Computed values

Task: estimate the DFT-r2SCAN result for a dilute Zr solute in B2 FeRh [Pm-3m] (remark: it replaces Fe).
Answer: heat of solution ΔH_sol at the solubility limit 1.18 eV, volume change ΔV 7.9 Å³ per solute atom and magnetic moment of the solute atom -0.1 μB

Task: estimate the DFT-r2SCAN result for a dilute In solute in Co3NiSi8 [Pm-3m] (remark: it replaces Si).
Answer: heat of solution ΔH_sol at the solubility limit 1.69 eV, volume change ΔV 10.6 Å³ per solute atom and maximum binding energy between the solute and a neighbouring vacancy 0.87 eV

Task: estimate the DFT-r2SCAN result for a dilute Si solute in SrPdIn2 [Cmcm] (remark: it replaces In).
Answer: heat of solution ΔH_sol at the solubility limit 0.69 eV and volume change ΔV -6.6 Å³ per solute atom

Q: What does DFT-r2SCAN give for Si in dilute solid solution in WCoP [Pnma] (remark: it replaces P)?
A: The heat of solution ΔH_sol at the solubility limit is 0.27 eV and the volume change ΔV is 1.0 Å³ per solute atom.

Q: What does DFT-r2SCAN give for Cu in dilute solid solution in PrPdZn [P-62m] (remark: it replaces Pd)?
A: The heat of solution ΔH_sol at the solubility limit is 0.02 eV and the volume change ΔV is -2.8 Å³ per solute atom.

Task: estimate the DFT-r2SCAN result for Cu in dilute solid solution in B2 CoGa (remark: it replaces Co).
Answer: heat of solution ΔH_sol at the solubility limit 0.39 eV and volume change ΔV 4.1 Å³ per solute atom

Q: What does DFT-r2SCAN give for a dilute Cu solute in YNiGa2 [Cmcm] (remark: it replaces Ni)?
A: The heat of solution ΔH_sol at the solubility limit is 0.09 eV and the volume change ΔV is 1.9 Å³ per solute atom.

Q: What does r2SCAN+rVV10 give for Cu in dilute solid solution in Td-TaIrTe4 (remark: it replaces Ir)?
A: The heat of solution ΔH_sol at the solubility limit is 1.03 eV and the volume change ΔV is -0.8 Å³ per solute atom.